First-principles data

cubic indium(III) nitride by GFN1-xTB (tight binding) -> volume of the conventional unit cell 139.3 Å³, number of formula units Z 4
Tl3NpF8 (Pm-3m) by DFT (r2SCAN) -> volume of the conventional unit cell 226.4 Å³, number of formula units Z 1
Li4HfPtO6 (C2) by DFT (r2SCAN) -> volume of the conventional unit cell (24 atoms) 229.4 Å³, volume per atom 9.558 Å³
orthorhombic Zn3S2Se (Pmn21) by DFT (PBEsol) -> volume of the conventional unit cell 242.5 Å³, number of atoms in the cell 12
orthorhombic DyWO4 (Cmmm) by PET-OMat-S (machine-learned potential) -> volume of the conventional unit cell (Z = 2) 162.9 Å³
hexagonal VCrAlC (P-6m2) by DFT (r2SCAN) -> volume of the conventional unit cell 92.72 Å³, number of formula units Z 2, volume per atom 11.59 Å³
simple cubic Ge (Pm-3m) by PET-OMat-S (machine-learned potential) -> volume of the conventional unit cell (1 atom) 19.74 Å³, volume per atom 19.74 Å³
triclinic Cu2TeI5Br (P1) by rVV10 -> volume of the conventional unit cell (Z = 1) 310.8 Å³, volume per atom 34.53 Å³
hexagonal In2GaAlO6 (P-6m2) by SevenNet-0+D3(BJ) (machine-learned potential) -> volume of the conventional unit cell 114.2 Å³, number of formula units Z 1
monoclinic Pb2SO5 (C2/m) by SCAN -> volume of the conventional unit cell 488.8 Å³, number of atoms in the cell 32
tetragonal In2Sb4O8BrCl (I4/mmm) by SevenNet-l3i5 (machine-learned potential) -> volume of the conventional unit cell 515.7 Å³, number of formula units Z 2
PtSnSb (Pmn21) by DFT (PBEsol) -> volume of the conventional unit cell (6 atoms) 138.8 Å³, volume per atom 23.13 Å³
monoclinic Al5P3Se3 (Cm) by hybrid DFT (HSE06) -> volume of the conventional unit cell 492.8 Å³, number of formula units Z 2
trigonal titanium monocarbide (P3m1) by GFN1-xTB (tight binding) -> volume of the conventional unit cell 107.3 Å³, number of atoms in the cell 10
monoclinic CAsOF7 (P21/m) by rev-vdW-DF2 -> volume of the conventional unit cell 280.6 Å³, number of atoms in the cell 20
austenite Mn2NiGa by r2SCAN+rVV10 -> volume of the conventional unit cell 214.6 Å³, number of formula units Z 4